First-principles data

MoNa₃O₄Cl (space group P4̄3m) by DFT (r2SCAN) -> conventional cell volume (9 atoms) 158.8 Å³
hexagonal close-packed Al by DFT (PBEsol) -> conventional cell volume (2 atoms) 32.71 Å³
CrGaO₃ (space group R3c) by DFT (r2SCAN) -> conventional cell volume (hexagonal axes, 30 atoms) 291.0 Å³, volume per atom 9.700 Å³
AgIrLi₂ (space group Fm3̄m) by DFT (r2SCAN) -> conventional cell volume (Z = 4) 210.2 Å³
Li₂CsBS₃ (space group Pnma) by r2SCAN+rVV10 -> conventional cell volume 631.4 Å³, number of atoms in the cell 28
Bi₃K₃TeS₂Se₃ (space group Cm) by DFT (r2SCAN) -> conventional cell volume (24 atoms) 732.7 Å³, volume per atom 30.53 Å³
SbTe₃ (space group R3m) by PET-MAD-S 1.6 (machine-learned potential) -> conventional cell volume (hexagonal axes) 378.4 Å³, number of formula units Z 3
Cu6ZnGa2 (space group C2/m) by DFT (r2SCAN) -> conventional cell volume (18 atoms) 222.1 Å³, volume per atom 12.34 Å³
Au₂CoF₈ (space group P2₁/c) by r2SCAN+U -> conventional cell volume 308.0 Å³, number of atoms in the cell 22, volume per atom 14.00 Å³
Gd2RuCd (space group P4/mmm) by DFT (r2SCAN) -> conventional cell volume 93.72 Å³, number of formula units Z 1, volume per atom 23.43 Å³
Al₃Fe₃Mn₂ (space group Immm) by DFT (r2SCAN) -> conventional cell volume 210.1 Å³, number of formula units Z 2, volume per atom 13.13 Å³
Ge2Sn4Se5Te (space group P3m1) by DFT (r2SCAN) -> conventional cell volume 326.7 Å³, number of formula units Z 1